DFT results

cubic NaBr(100)/cubic Y2O3(110) junction
functional: r²SCAN+rVV10
work of separation: 0.580 J/m²
shortest distance across: 2.25 Å
interface dipole: 0.713 eV

SnTe5 in P2/m, (100) surface, 21.9 Å film
functional: optB86b-vdW
remark: doubtful: it includes the strain energy of another functional's geometry
surface energy: 0.43 J/m²

tetragonal Pt2CoZr in P4/mmm, No. 123
functional: r²SCAN
unscreened plasma energy of free electrons: 2.94 eV
least unscreened plasma energy over polarisations: 2.55 eV
lowest plasmon: 13.43 eV
sunlight absorbed by an opaque piece: 42 %
daylight through a 10 nm film: 12 %
width of hyperbolic range: 0.00 eV

tetragonal In2RhCaBa in P4/mmm, No. 123
functional: r²SCAN
interband ε2 (3 eV): 9.1
interband ε2 (5 eV): 5.5

KHCl2 in R-3m
functional: DD-PBE0
calculated smallest direct gap: 9.099 eV

tetragonal VHf5Si4 in P4/m, No. 83
functional: r²SCAN
remark: metallic, and in good metals electrons carry most of the heat
bulk over shear modulus: 1.37
longitudinal sound speed: 5.42 km/s
transverse sound speed: 3.29 km/s
mean sound speed: 3.64 km/s
Debye temperature: 419 K
minimum lattice thermal conductivity: 1.0 W/(m K)

monoclinic GaTlP4O12 in C2/m, No. 12
functional: r²SCAN
energy above hull: 0.0 meV/atom
cohesive energy: 5.13 eV/atom
density: 3.70 g/cm³
formation energy with spin-orbit coupling: -2.199 eV/atom

tetragonal Cu2CdGeSe4(001) on tetragonal SnO(001)
functional: r²SCAN+rVV10 with HSE06 band edges
valence offset (film less substrate): -0.23 eV
conduction offset (film less substrate): 0.35 eV

rhombohedral Pd3Y2Ca2 in R-3m, No. 166
functional: r²SCAN
states at the Fermi level per eV per atom of its element (Ca 3d): 0.61
states at the Fermi level per eV per atom of its element (Y 4d): 1.16
states at the Fermi level per eV per atom of its element (Pd 4d): 0.13

orthorhombic Zn5Au2Mg in Immm, No. 71
functional: r²SCAN
wavelength (dip in reflectance): 490 nm
reflectance (dip in reflectance): 72 %

tetragonal Mg2SSe in P-4m2, No. 115, ε_biax = +1.5% in the (100) plane, all other strains zero
functional: rSCAN
energy relative to the unstrained cell: 4.070 meV/atom
mean in-plane stress, positive in tension: 1.755 GPa

non-crystalline Al2HfO5, substitutional C impurity at the Al site, site average, E_F − E_V = 0, elemental references: C (graphite), Al (fcc)
functional: r²SCAN
remark: the same calculation in HSE06 failed its lab check; a learned potential made the glass
formation energy (charge +1): 4.22 eV
formation energy (charge 0): 7.85 eV
formation energy (charge -1): 10.11 eV

monoclinic Pd2Ca6N in P21/c, No. 14
functional: r²SCAN
bulk modulus: 37 GPa

russellite WBi2O6, T = 300 K
functional: r²SCAN
median speed (heat carriers along the best direction): 1.6 km/s
median lifetime (heat carriers along the best direction): 1.8 ps

tetragonal BaTe2 in I4/mcm, No. 140
functional: r²SCAN and r²SCAN+rVV10
highest polar longitudinal frequency: 130 cm-1

monoclinic Co2La5(110) surface in C2/c, No. 15, top layer La, then Co
functional: r²SCAN
tensile surface stress averaged over directions: 0.3 N/m

monoclinic Pu2LaRb3Se6 in C2/m, No. 12
functional: r²SCAN+rVV10
electron effective mass: 13.00 electron masses

CsClI6 in R-3m
functional: PBEsol+D3(BJ)
remark: doubtful: it includes the strain energy of another functional's geometry
formation energy: -0.86 eV per atom

Sb4As2Te3 in P-3m1
functional: r²SCAN+rVV10
volume: 29.5 Å³ per atom

trigonal Al3Ga2InN6 in P3m1, No. 156, ε_biax = -2.25% in the (0001) plane, all other strains zero
functional: GGA-PBEsol
energy relative to the unstrained cell: 17.35 meV/atom
mean in-plane stress, positive in tension: -10.99 GPa

ZnIn2SnSb4 in I-42m, electrons
functional: r²SCAN+SOC
remark: The undoped crystal's own electrons and holes change the coefficient by 10 μV/K or more up to 10¹⁹ per cm³ at 600 K and up to 10¹⁹ at 900 K, and the second set's often at heavier doping and lower temperature too. Those values hang on the gap, and on giving electrons and holes the same relaxation time. r2SCAN usually makes a gap too narrow. HSE06 gives these bands a gap of 0.22 eV
highest power factor over relaxation time (with a coefficient of at least 100 microvolt per K, 300 K): 3.4 ×10¹⁰ W/(m K² s)
highest power factor over relaxation time (with a coefficient of at least 100 microvolt per K, 600 K): 17 ×10¹⁰ W/(m K² s)

monoclinic VNaOCl4 in C2, No. 5
functional: r²SCAN+D3(BJ)
volume: 20.9 Å³ per atom

monoclinic TaFeMg2O6 in P21/m, No. 11
functional: r²SCAN+U
shear modulus: 95.4 GPa
Young's modulus: 244 GPa
Poisson ratio: 0.28
density: 6.11 g/cm³
hydrostatic bulk modulus: 183 GPa
universal anisotropy index: 0.13

monoclinic PdSeS in Cc, No. 9
functional: r²SCAN+rVV10
shear modulus: 36 GPa
Young's modulus: 91 GPa